Simulation summary

crystal  space group  system  theory  result
ScZr2O5Br  No. 14  -  r2SCAN  ε∞ 4.61
Zr5Pb2C3  No. 166  -  r2SCAN  cell volume per atom 17.5 Å³/atom
Sr3VO5  P4/mmm  -  r²SCAN+U  cell volume per atom 14.2 Å³/atom
NaCuV2O6  No. 23  -  PBEsol  E_form -2.00 eV per atom
LaAu3TlIn3  Pmm2  -  r2SCAN  E_form -0.47 eV per atom
SrMo6S8  R-3  -  r2SCAN  volumetric mass density 5.25 g/cm³; energy above the convex hull of competing phases -40 meV atom⁻¹; cohesive energy 5.00 eV per atom; density of states at the Fermi level 0.36 per eV per atom
HfSnGe2O8  No. 35  +2.25% biaxial strain in the (001) plane  LAK  ΔE vs. the undeformed cell 11.34 meV atom⁻¹; mean biaxial stress (tension positive) 7.389 GPa
Hg3Se2Br2  Pmc21  -  a calculation of effective masses (r²SCAN on HSE06+D3's structure, without spin-orbit coupling)  hole effective mass in the lightest direction 0.19 m_0; highest hole effective mass in any crystal direction 31.3 m_0; splitting between the top two valence bands at the VBM 0.18 eV; minimum interband spacing to the next-higher band over near-edge electron states 1.26 eV; minimum splitting between the top two valence bands near the VBM 0.10 eV
Ca2Al3Si  No. 166  -  PBEsol  magnetization M 0.00 Bohr magnetons per atom
K4OI2  No. 139  -  r²SCAN+rVV10  magnetization M 0.00 Bohr magnetons per atom
Cs2NiCl5  No. 123  -  r²SCAN+U+rVV10  volumetric mass density 3.35 g/cm³; energy above the convex hull of competing phases 79 meV atom⁻¹
ZrTi2NbN4  No. 99  -  PBEsol  lowest q = 0 optical phonon frequency ν_opt (minus sign if imaginary) 148.4 cm⁻¹